baddeleyite-type HfO2, barium dopant on a hafnium site next to a silicon dopant on a hafnium site by DFT-HSE06 (remark: shallow levels aren't counted) → lower limit of the stable charge-state range -2 e